Simulation summary

1. FeZn13 (C2/m, #12), -1.2% (001) biaxial strain: PBEsol+DMFT electronic heat capacity coefficient 12.71 mJ/(mol K²)
2. Ti3In2 (R-3m, #166): PBEsol+DMFT electronic heat capacity coefficient 22.400 mJ/(mol K²)
3. L12 VPd3, +0.75% uniaxial strain parallel to [111]: PBEsol+DMFT (remark: not the ground state) electronic heat capacity coefficient 73.72 mJ/(mol K²)
4. SrNiAl2 (R3m, #160): PBEsol+DMFT electronic heat capacity coefficient 6.352 mJ/(mol K²)
5. Au5NiBi (P4/mmm): PBEsol+DMFT (remark: doubtful: differences from other cells or methods may come from unequal k-meshes, smearings or other settings) electronic heat capacity coefficient 13.713 mJ/(mol K²)
6. Zr3Co2Ga3 (P-62m, #189): PBEsol+DMFT electronic heat capacity coefficient 12.632 mJ/(mol K²)
7. cobalt (Co) (Fm-3m, #225), -2% uniaxial strain parallel to [001]: PBEsol+DMFT electronic heat capacity coefficient 11.62 mJ/(mol K²) [expt.: unstrained Co (hex, P63/mmc): Sommerfeld coefficient 4.7 mJ/(mol K²)]
8. Lu2Ni2In, (100) thin film, film thickness ~7 Å: PBEsol+DMFT electronic heat capacity coefficient 6.610 mJ/(mol K²)
9. MgScIrRh (F-43m, #216): PBEsol+DMFT electronic heat capacity coefficient 4.196 mJ/(mol K²)
10. Ta3Ni (Pm-3n, #223): PBEsol+DMFT electronic heat capacity coefficient 8.064 mJ/(mol K²)
11. chrome carbide (Cr3C2) (R-3c, #167): PBEsol+DMFT electronic heat capacity coefficient 19.300 mJ/(mol K²)
12. MoMnFeAl (F-43m): PBEsol+DMFT electronic heat capacity coefficient 3.012 mJ/(mol K²)
13. V3Ir3Ge2Si (P-62m): PBEsol+DMFT electronic heat capacity coefficient 141.12 mJ/(mol K²)
14. MgVH6 (R-3m, #166): PBEsol+DMFT electronic heat capacity coefficient 19.240 mJ/(mol K²)
15. ZrMoS2Te2 (P-6m2), on the lattice of TiMoS2Te2: PBEsol+DMFT electronic heat capacity coefficient 13.188 mJ/(mol K²)
16. Ta3V3In2 (I4mm, #107): PBEsol+DMFT electronic heat capacity coefficient 15.496 mJ/(mol K²)